First-principles data

tetragonal SrRuIrSi2 (I-4m2)
functional: AM05
unit cell volume: 175.5 Å³
number of formula units Z: 2

tetragonal In2GeS (I-42d)
functional: DFT (PBEsol)
unit cell volume (Z = 4): 439.4 Å³

trigonal BeCdSSe (P3m1)
functional: DFT (PBEsol)
unit cell volume: 82.19 Å³
number of atoms in the cell: 4

tetragonal Sr2PdAg (P4/mmm)
functional: PET-OMAD-S (machine-learned potential)
unit cell volume (4 atoms): 105.1 Å³
volume per atom: 26.28 Å³

GdCrC2 (P63/mmc)
functional: r2SCAN meta-GGA
unit cell volume: 98.08 Å³
number of formula units Z: 2

monoclinic Al4In2Ga2Te3Se5 (Pm)
functional: DFT-LDA
unit cell volume: 436.8 Å³
number of formula units Z: 1

cubic barium metaplumbate
functional: MACE-MPA-0 (machine-learned potential)
unit cell volume (Z = 1): 82.39 Å³

tetragonal CsNaCo4As4 (P4/mmm)
functional: r2SCAN meta-GGA
unit cell volume (10 atoms): 191.1 Å³
volume per atom: 19.11 Å³

luberoite (Pt5Se4)
functional: r2SCAN meta-GGA
unit cell volume (Z = 2): 338.0 Å³

tetragonal SbSO (I4/mmm)
functional: DFT-LDA
unit cell volume: 202.8 Å³
number of atoms in the cell: 12

LiK2BiCl6 (R3)
functional: SevenNet-0+D3(BJ) (machine-learned potential)
remark: doubtful
unit cell volume (hexagonal axes, Z = 3): 813.8 Å³

trigonal CdZnS2 (P3m1)
functional: DFT (PBE)
unit cell volume (4 atoms): 92.24 Å³
volume per atom: 23.06 Å³